{"formula": "ScI3", "sg": "R-3", "case": "interstitial Sc", "xc": "DD-RSH-CAM", "remark": "further charges may be stable", "(3+/2+) level relative to the valence band maximum [eV]": 1.73, "(3+/2+) level's depth below the conduction band minimum [eV]": 2.25, "(2+/+) level relative to the valence band maximum [eV]": 2.94, "(2+/+) level's depth below the conduction band minimum [eV]": 1.04, "(+/0) level relative to the valence band maximum [eV]": 3.27, "(+/0) level's depth below the conduction band minimum [eV]": 0.71}
{"formula": "monoclinic LaCuTeS", "sg": "P21/c", "case": "holes in the valence band", "xc": "HSE06 with spin–orbit coupling", "peak thermoelectric power factor per relaxation time at 300 K for a thermopower magnitude of 100 μV/K or more [×10¹⁰ W/(m K² s)]": 2.6, "peak thermoelectric power factor per relaxation time at 600 K for a thermopower magnitude of 100 μV/K or more [×10¹⁰ W/(m K² s)]": 14}
{"formula": "monoclinic ScWMo4", "sg": "C2/m", "xc": "PET-OMat-S (machine-learned potential)", "mean atomic volume [Å³ per atom]": 16.4}
{"formula": "triclinic C20H32Cl9In3P4", "sg": "P1", "xc": "r2SCAN+rVV10", "mean atomic volume [Å³ per atom]": 13.7}
{"formula": "orthorhombic Co2Ni2Cu3", "sg": "Imm2", "xc": "GGA-PBEsol", "bulk modulus [GPa]": 204}
{"formula": "tetragonal Hf2Ni8AgHg", "sg": "P-4m2", "case": "1/1 SL", "xc": "HSE06", "DOS within ~0.4 eV of E_F [states/eV per atom]": 0.450}
{"formula": "B2 uranium arsenide", "xc": "GGA-PBEsol", "total magnetic moment per atom [μB per atom]": 1.32}
{"formula": "BaMgPt2Si", "sg": "I-4m2", "xc": "GGA-PBEsol", "heat of formation [eV/atom]": -0.74}
{"formula": "tetragonal Ba3VO5", "sg": "I4/mcm", "xc": "r2SCAN+U", "percentage change in lattice constant a for a volume change of 1%": 0.41, "Δc/c (%) per 1% ΔV/V": 0.17}
{"formula": "amorphous Ni57Zr35Si8", "xc": "r²SCAN", "remark": "a learned potential made the glass", "harmonic phonon specific heat at 500 K [J/(g K)]": 0.360, "harmonic phonon specific heat at 600 K [J/(g K)]": 0.362}
{"formula": "monoclinic Zn2Ti3O8", "sg": "C2/m", "case": "(31-1)-oriented surface, outermost layer O, subsurface O and Ti", "xc": "r²SCAN", "mean tensile surface stress (τ_11 + τ_22)/2 [N/m]": 0.0}
{"formula": "tetragonal Ti5NbSn2", "sg": "P-4m2", "xc": "r²SCAN", "V_zz(Nb) [×10²¹ V/m²]": 9.04, "Nb quadrupolar asymmetry parameter η_Q": 0.00, "Nb quadrupolar coupling constant C_Q (absolute value) [MHz]": 69.9, "highest Nb NQR frequency [MHz]": 11.7, "V_zz(Sn) [×10²¹ V/m²]": -1.78, "Sn quadrupolar asymmetry parameter η_Q": 0.57}
{"formula": "tetragonal Rh4In3Ga", "sg": "P4/mmm", "xc": "r²SCAN", "stiffness matrix element C11 [GPa]": 282, "stiffness matrix element C12 [GPa]": 102, "stiffness matrix element C13 [GPa]": 155, "stiffness matrix element C33 [GPa]": 226, "stiffness matrix element C44 [GPa]": 85.2, "stiffness matrix element C66 [GPa]": 75.3}
{"formula": "monoclinic Sc4GeTeSe2", "sg": "P2/m", "xc": "r²SCAN", "a [angstrom]": 6.828, "cell parameter along the b axis [angstrom]": 3.940, "lattice parameter c [angstrom]": 6.925}
{"formula": "Ge9C", "sg": "Imm2", "case": "(100) surface, 3.8 Å film", "xc": "vdW-DF2", "computed E_g [eV]": 0.69}
{"formula": "rhombohedral Ba8Pd3As", "sg": "R-3m", "xc": "r2SCAN+rVV10", "electron count per formula unit in the interstitial region": 0.09}
{"formula": "Th2PdZn16", "sg": "R3m", "xc": "r²SCAN", "heat of formation [eV/atom]": -0.32}
{"formula": "trigonal PdTl2F6", "sg": "P-3m1", "xc": "DSH", "computed smallest valence-to-conduction band gap at the same k-point [eV]": 3.674}
{"formula": "monoclinic C8H3Cl2CuNO4", "sg": "P21/c", "xc": "r2SCAN+rVV10", "ΔE_hull [meV atom⁻¹]": 354, "E_coh per atom [eV/atom]": 5.16, "density ρ [g/cm3]": 2.13}
{"formula": "monoclinic TiAl6", "sg": "C2/m", "xc": "GGA-PBEsol", "computed E_g [eV]": 0.00}
{"formula": "Y3Fe2Hg", "sg": "P4/mmm", "xc": "HSE06", "remark": "not the ground state", "computed E_g [eV]": 0.00}
{"formula": "MgIn2Se2Te2", "sg": "P1", "xc": "DD-RSH-CAM", "computed smallest valence-to-conduction band gap at the same k-point [eV]": 2.163}
{"formula": "PdCoO2(0001) (R-3m) deposited on AlSb(111)A (F-43m), coincidence cell 3", "xc": "r2SCAN+rVV10", "remark": "this method failed a lab check: work of separation", "separation work [J/m²]": 3.58}
{"formula": "orthorhombic Ag2PbGeSe4", "sg": "I222", "case": "(010)-oriented surface", "xc": "r2SCAN+rVV10", "E_vac − E_VBM [eV]": 5.37}